NbPdNO (P4/nmm)
functional: hybrid DFT (HSE06)
unit cell volume (Z = 2): 84.78 Å³
volume per atom: 10.60 Å³

Ni4In (P-6m2)
functional: DFT-PBEsol
unit cell volume (10 atoms): 126.1 Å³

PtSi15C16 (I-42m)
functional: DFT (r2SCAN)
unit cell volume: 674.6 Å³
number of atoms in the cell: 64
volume per atom: 10.54 Å³

GeSi2N4 (P21/m)
functional: MACE-MPA-0 (machine-learned potential)
cell volume V: 157.5 Å³
number of atoms in the cell: 14

alpha-lithium oxide
functional: hybrid DFT (HSE06)
unit cell volume (Z = 4): 95.25 Å³

Zn3Ga2Te2O12 (C2)
functional: DFT (r2SCAN)
unit-cell volume (38 atoms): 447.3 Å³
volume per atom: 11.77 Å³

LaYAl2O6 (R32)
functional: SevenNet-l3i5 (machine-learned potential)
unit cell volume (hexagonal axes): 324.6 Å³
number of formula units Z: 3

Li3Au3GeBi2 (Imm2)
functional: DFT (r2SCAN)
unit-cell volume: 382.3 Å³
number of formula units Z: 2

La3NTe (Pnma)
functional: DFT-PBEsol
cell volume V: 513.0 Å³
number of atoms in the cell: 20
volume per atom: 25.65 Å³

Ba2Cu3O4Br2 (I4/mmm)
functional: rev-vdW-DF2
conventional cell volume (Z = 2): 452.8 Å³
volume per atom: 20.58 Å³

SrRhO6Cl (P312)
functional: hybrid DFT (HSE06)
remark: doubtful: two programs disagree under PBEsol
unit cell volume (9 atoms): 110.6 Å³

V2GaSi (P63/mmc)
functional: r2SCAN+rVV10
unit-cell volume: 118.8 Å³
number of atoms in the cell: 8

Y3Sc3CoIn2 (P-62m)
functional: DFT (r2SCAN)
conventional cell volume: 224.6 Å³
number of atoms in the cell: 9
volume per atom: 24.96 Å³

silver(II) sulfate (Ibam)
functional: hybrid DFT (HSE06)
conventional cell volume (Z = 4): 369.4 Å³

CdTiCl6 (C2)
functional: DFT (LDA)
volume of the unit cell: 375.7 Å³
number of formula units Z: 2
volume per atom: 23.48 Å³

Al2InGa3N3As3 (P31m)
functional: DFT (LDA)
unit cell volume: 199.2 Å³
number of atoms in the cell: 12